First-principles data

Calculations on rhombohedral RuKO4F (No. 146) with r²SCAN+rVV10 yield a unit cell volume (hexagonal axes) of 305.8 Å³ and a number of formula units Z of 3. With OFR2, we obtain for trigonal SnInSb (No. 156) a unit cell volume of 85.28 Å³, a number of atoms in the cell of 3 and a volume per atom of 28.43 Å³.